Computed values

Q: What does PET-OMat-S+D3(BJ) (machine-learned potential) give for BiSb3S3Te3 in R3m?
A: The volume of the conventional unit cell (hexagonal axes, Z = 3) is 846.6 Å³.

Q: What does r2SCAN meta-GGA give for Zr8SeS3 in Imm2?
A: The unit cell volume is 499.6 Å³ and the number of formula units Z is 2.

Q: What does vdW-DF2 give for C15 Pt2Nd?
A: The unit cell volume (Z = 8) is 522.0 Å³.

Q: What does r2SCAN meta-GGA give for InNi3Co2 in P21/m?
A: The cell volume is 597.6 Å³, the number of atoms in the cell is 48 and the volume per atom is 12.45 Å³.

Task: estimate the r2SCAN+rVV10 result for Mg2Zn5Al2Br4Cl2O14H14F4 in P-1.
Answer: cell volume 583.3 Å³ and number of formula units Z 1

Task: estimate the DFT (PBE) result for Zr3GeO8 in I-42m.
Answer: cell volume (24 atoms) 269.8 Å³

Q: What does r2SCAN+rVV10 give for C26H32N6NiO8 in P-1?
A: The unit cell volume (Z = 1) is 624.2 Å³.

Q: What does r2SCAN+rVV10 give for GaAg2GeSe4 in I-4?
A: The unit cell volume (16 atoms) is 408.8 Å³ and the volume per atom is 25.55 Å³.

Q: What does r2SCAN meta-GGA give for BiCu5S4 in Pmmn?
A: The conventional cell volume is 370.6 Å³ and the number of atoms in the cell is 20.

Q: What does r2SCAN meta-GGA give for Ir7Mn in Fm-3m?
A: The volume of the unit cell is 451.5 Å³, the number of formula units Z is 4 and the volume per atom is 14.11 Å³.

Task: estimate the r2SCAN+D3(BJ) result for RuLi2Br6 in P-31m.
Answer: cell volume 224.0 Å³, number of atoms in the cell 9 and volume per atom 24.89 Å³

Task: estimate the vdW-DF3-opt1 result for Hg4MgS3Te2 in I-4m2.
Answer: volume of the conventional unit cell 580.4 Å³, number of formula units Z 2 and volume per atom 29.02 Å³

Q: What does r2SCAN meta-GGA give for Sc3Se4 in C2/m?
A: The unit cell volume is 321.2 Å³, the number of formula units Z is 2 and the volume per atom is 22.94 Å³.

Q: What does rev-vdW-DF2 give for L12 Al3Lu?
A: The conventional cell volume (4 atoms) is 72.63 Å³ and the volume per atom is 18.16 Å³.

Task: estimate the r2SCAN meta-GGA result for SnCo2Sc2 in P4/mbm.
Answer: conventional cell volume 172.3 Å³, number of atoms in the cell 10 and volume per atom 17.23 Å³

Q: What does DFT (PBEsol) give for Ga2Ta3 in P4/mbm?
A: The volume of the unit cell (10 atoms) is 163.6 Å³.